Formula, Space group, System, Theory, Result
Cs2Zn3O4, Ibam, -, r2SCAN meta-GGA, entropy of lattice vibrations at 50 K 38.7 J/(mol K); entropy of lattice vibrations at 100 K 99.0 J/(mol K); entropy of lattice vibrations at 200 K 197.1 J/(mol K); entropy of lattice vibrations at 298 K 270.0 J/(mol K); entropy of lattice vibrations at 600 K 414.9 J/(mol K); entropy of lattice vibrations at 1000 K 526.5 J/(mol K)
orthorhombic RhIrB, Fdd2, -, r2SCAN meta-GGA, E above hull 39 meV atom⁻¹; cohesive energy 6.50 eV/atom; total density of states (TDOS) at E_F 0.89 per eV per atom; bare Sommerfeld coefficient 6.30 mJ/(mol K²); density ρ 14.08 g/cm3; ΔH_f (incl. SOC) -0.243 eV/atom
monoclinic Mg₄Pd₂Ga₃, C2/m, -, r2SCAN meta-GGA, E above hull 21 meV atom⁻¹; cohesive energy 3.06 eV/atom; total density of states (TDOS) at E_F 0.26 per eV per atom; bare Sommerfeld coefficient 5.58 mJ/(mol K²); density ρ 5.38 g/cm3
trigonal Rb₃Li₂MgF₉, P3̄m1, -, r2SCAN meta-GGA, E above hull 79 meV atom⁻¹; cohesive energy 3.76 eV/atom; total density of states (TDOS) at E_F 0.66 per eV per atom; bare Sommerfeld coefficient 23.4 mJ/(mol K²); density ρ 3.75 g/cm3
hexagonal Ag₂Bi₂Al₂S₃Cl₈, P6̄2c, -, r²SCAN+rVV10, entropy of lattice vibrations at 50 K 131 J/(mol K); entropy of lattice vibrations at 100 K 282 J/(mol K); entropy of lattice vibrations at 200 K 500 J/(mol K); entropy of lattice vibrations at 298 K 648 J/(mol K); entropy of lattice vibrations at 600 K 928 J/(mol K); entropy of lattice vibrations at 1000 K 1142 J/(mol K)
orthorhombic Ca₃PdAg₂, Cmmm, -, r2SCAN meta-GGA, E above hull 28 meV atom⁻¹; cohesive energy 3.09 eV/atom; total density of states (TDOS) at E_F 0.56 per eV per atom; bare Sommerfeld coefficient 7.92 mJ/(mol K²); density ρ 5.14 g/cm3
orthorhombic MgMnTiS₄, Imma, -, r2SCAN meta-GGA, C_V at 50 K 34.3 J/(mol K); C_V at 100 K 88.9 J/(mol K); C_V at 200 K 141.4 J/(mol K); C_V at 298 K 158.2 J/(mol K); C_V at 600 K 170.1 J/(mol K); C_V at 1000 K 172.9 J/(mol K)
Ti6O, P-31m, -, PBEsol+DMFT, Sommerfeld coefficient γ 13.552 mJ/(mol K²)
hexagonal Nb₄GaC₂P, P6̄m2, at 4.5 GPa, PBEsol+DMFT, Sommerfeld coefficient γ 7.552 mJ/(mol K²)
tetragonal V₄ZnAl, P4/mmm, -, r2SCAN meta-GGA, E above hull 124 meV atom⁻¹; cohesive energy 4.05 eV/atom; total density of states (TDOS) at E_F 0.54 per eV per atom; bare Sommerfeld coefficient 7.62 mJ/(mol K²); density ρ 5.86 g/cm3
Na2LiGaSb2, Ibam, -, r²SCAN+rVV10, E above hull 24 meV atom⁻¹; cohesive energy 2.61 eV/atom; total density of states (TDOS) at E_F 0.02 per eV per atom; bare Sommerfeld coefficient 0.30 mJ/(mol K²); density ρ 4.06 g/cm3; ΔH_f (incl. SOC) -0.527 eV/atom
orthorhombic CaMn₂Al₁₀, Cmcm, -, r2SCAN meta-GGA, E above hull 0.0 meV atom⁻¹; cohesive energy 3.65 eV/atom; total density of states (TDOS) at E_F 0.39 per eV per atom; bare Sommerfeld coefficient 12.1 mJ/(mol K²); density ρ 3.27 g/cm3
trigonal Pb₃S₂Se, P3̄m1, -, DFT (PBEsol), lowest Γ-point phonon frequency excluding acoustic modes (imaginary reported as negative) 46.62 cm⁻¹; orientation-averaged linear thermal expansion coefficient α_L(300 K) 18.70 ppm/°C; α_⊥c(300 K) 18.83 ppm/°C; α_c at room temperature 18.44 ppm/°C; Grüneisen parameter at room temperature 2.152; C_p at room temperature 151.08 J/(mol K)
Pt3Sn, -, -, r2SCAN meta-GGA, volume change vs. the unreacted elements -11.2 %; formation energy (E_form) -164.0 kJ/mol; formation energy relative to competing phases -34.8 kJ/mol; Young modulus 179 GPa; incompressibility 222 GPa; polycrystalline shear modulus 66 GPa
rhombohedral CaCo₆Ga₁₂, R3̄m, -, r2SCAN meta-GGA, E above hull 122 meV atom⁻¹; cohesive energy 3.54 eV/atom; total density of states (TDOS) at E_F 0.50 per eV per atom; bare Sommerfeld coefficient 22.2 mJ/(mol K²); density ρ 7.16 g/cm3
monoclinic Ba₂AgAu₆, C2, -, "PET-MAD, harmonic, on a structure that the potential relaxed and DFT didn't", edge ratio ν_high/ν_low of the lowest-lying vibrational band gap predicted by an ML potential (1 for a gapless spectrum) 1; zero-point vibrational energy (ZPVE) from a machine-learning interatomic potential 14.1 meV atom⁻¹; harmonic lattice entropy at 298 K from ML force field phonons 478.8 J/(mol K)